Simulation summary

formula & space group & functional & m$_e$* [mₑ] \\
\hline
Rb2NbOF5 & I4mm & r²SCAN & 19.00 \\